Q: What does PBE give for Sr2NiWO6 [I4/m] (remark: not the ground state)?
A: The unit cell volume (20 atoms) is 250.3 Å³.